Cu2GeS3 in Fdd2, (010) surface, 5.6 Å film | PBEsol (remark: doubtful) | work function: 5.21 eV
Sr₂Ir(110) surface in Fm-3m | r²SCAN | work function: 2.48 eV
Cr₄Pd(120) surface in I4/m | r2SCAN+rVV10 | work function: 4.04 eV
MnAl₂(001) surface in C2/c | r²SCAN | work function: 4.25 eV